Formula, Space group, Functional, Net magnetic moment [μB/formula unit]
Mg2SbN3, "C2/m, monoclinic", r2SCAN, 0.00